First-principles data

formula & symmetry & case & functional & remark & result \\
\hline
Mg(0001) [P6$_{3}$/mmc] deposited on GaN(111)A [F-43m] & - & - & r2SCAN+rVV10 & - & shortest distance across 1.98 Å; interface dipole -1.57 eV \\
Mg$_{6}$PtIn$_{3}$ & Pnnm & - & r2SCAN meta-GGA & - & nearest neighbours (Mg–Pt) 2.64 Å; nearest neighbours (Mg–In) 2.88 Å \\
Sb$_{8}$Se$_{3}$S$_{9}$ & P-1 & point defect S$_{\mathrm{i}}$, at the defect's most favorable μ limit & r2SCAN+rVV10 with HSE06 band edges & further charges may be stable & formation energy with Fermi level at valence band top (charge -2) 3.05 eV \\
Na$_{3}$Mn$_{2}$TiSe$_{6}$ & C2/m & - & HSE06 hybrid DFT & - & theoretical gap of one spin 1.69 eV \\
tetragonal strontium titanium trioxide & - & Va$_{\mathrm{O}}$–Mg$_{\mathrm{Ti}}$ complex & r2SCAN meta-GGA & sensitive to the host's soft mode; the perfect host can distort, which the reference lacks & lowest energy found relative to the nearest pair (charge 0, 4.37 Å apart) 0.17 eV \\
Nb$_{4}$SnC$_{2}$P(0001) surface & P-6m2 & top layer Sn, then Nb & r2SCAN meta-GGA & - & work function 5.08 eV \\
Ca$_{2}$YAu$_{3}$ & Cmmm & - & r2SCAN meta-GGA & - & nearest neighbours (Y–Au) 3.01 Å; nearest neighbours (Ca–Au) 3.11 Å \\
Mg$_{2}$Al$_{2}$Te$_{2}$Se$_{3}$ & P-3m1 & electrons & r2SCAN with spin–orbit coupling & - & Seebeck coefficient at 900 K (doping 1e+18 per cm³) -652 μV/K; Seebeck coefficient at 900 K (doping 1e+19 per cm³) -454 μV/K; Seebeck coefficient at 900 K (doping 1e+20 per cm³) -260 μV/K; Seebeck coefficient at 900 K (doping 1e+21 per cm³) -99 μV/K \\
Na2ThF6 & P321 & electrons & r2SCAN with spin–orbit coupling & The electrons are so heavy that they may hop rather than move in bands, which the calculation assumes & Seebeck coefficient at 600 K (doping 1e+18 per cm³) -851 μV/K; Seebeck coefficient at 600 K (doping 1e+19 per cm³) -652 μV/K; Seebeck coefficient at 600 K (doping 1e+20 per cm³) -454 μV/K; Seebeck coefficient at 600 K (doping 1e+21 per cm³) -253 μV/K \\
HfPd$_{4}$Zn$_{2}$Sn & P4/mmm & - & r2SCAN meta-GGA & - & permittivity at 633 nm (ε1) -0.07; permittivity at 633 nm (ε2) 11 \\
YWO$_{4}$ & Cmmm & - & r2SCAN+U & - & shear modulus 82 GPa; Young's modulus 216 GPa \\
amorphous Ta55Ba19Ge15Si11 oxide & - & - & r2SCAN+rVV10 & a learned potential made the glass & density 6.088 g/cm³; Young's modulus 67.015 GPa; mean coordination of the cations 5.665; mean bond length 2.135 Å; formation energy -2.910 eV/atom \\